Computed values

## interface of PbTiO₃ with YGa₀.₅Lu₀.₅O₃ (substrate: LSAT(001))
a dielectric-dependent hybrid+SOC results
remark: this method failed a lab check: barrier for electrons
electron barrier from the first layer into the second: 3.344 eV

## Hg0.4375Zn0.5625S/Ge on Ge(110)
HSE06+SOC results
remark: this method failed a lab check: barrier for electrons
electron barrier from the first layer into the second: 0.542 eV

## SrZrO3/BiAl0.5Y0.5O3 on BiAl0.5Y0.5O3(001)
a dielectric-dependent hybrid+SOC results
remark: this method failed a lab check: barrier for electrons
electron barrier from the first layer into the second: -1.309 eV

## In0.75Ga0.25As/InAs0.125P0.875 on GaSb(001)
HSE06+SOC results
electron barrier from the first layer into the second: 0.413 eV
hole barrier from the first layer into the second: 0.252 eV
calculated first layer's gap: 0.194 eV
calculated second layer's gap: 0.858 eV

## AlAs0.8125Sb0.1875/In0.875Ga0.125As on InP(001)
HSE06+SOC results
electron barrier from the first layer into the second: -0.808 eV
hole barrier from the first layer into the second: -0.314 eV
calculated first layer's gap: 1.491 eV
calculated second layer's gap: 0.369 eV

## interface of In₀.₁₂₅Ga₀.₈₇₅As with In₀.₇₅Ga₀.₂₅As (substrate: In₀.₃₇₅Ga₀.₆₂₅As(001))
HSE06+SOC results
electron barrier from the first layer into the second: -0.296 eV
hole barrier from the first layer into the second: -0.0459 eV
calculated first layer's gap: 0.803 eV
calculated second layer's gap: 0.462 eV

## CdS0.375Se0.625/Al0.625Ga0.375Sb on In0.8125Ga0.1875As(110)
HSE06+SOC results
remark: this method failed a lab check: barrier for electrons
electron barrier from the first layer into the second: 1.025 eV

## interface of AgNbO₃ with PbHf₀.₇₅Ge₀.₂₅O₃ (substrate: PbHf₀.₇₅Ge₀.₂₅O₃(001))
a dielectric-dependent hybrid+SOC results
remark: this method failed a lab check: barrier for electrons
electron barrier from the first layer into the second: 0.948 eV